- Be1 P2 Sc6 (P-62m, hexagonal): r2SCAN meta-GGA conventional cell volume (9 atoms) 170.7 Å³
- Ni2 Tl1 Y1 (Pmma, orthorhombic): r2SCAN meta-GGA conventional cell volume (Z = 2) 143.6 Å³, volume per atom 17.95 Å³
- Nb1 O6 Rb2 V1 (P21/m, monoclinic): GGA-PBEsol conventional cell volume (Z = 2) 337.8 Å³
- Na2 O4 Si1 Zn1 (Pc, monoclinic): GGA-PBE conventional cell volume (16 atoms) 208.5 Å³, volume per atom 13.03 Å³
- LaCuS2 (P21/c): r2SCANh conventional cell volume 332.2 Å³, number of formula units Z 4, volume per atom 20.76 Å³
- wurtzite CdS (P63mc, hexagonal): Stillinger-Weber (force field) conventional cell volume (4 atoms) 99.33 Å³
- Hg1 Li1 Sb4 Tl3 (P-43m, cubic): r2SCAN+rVV10 conventional cell volume 294.9 Å³, number of formula units Z 1
- Cl1 La1 Te1 (P4/nmm, tetragonal): r2SCAN meta-GGA conventional cell volume (Z = 2) 172.6 Å³, volume per atom 28.77 Å³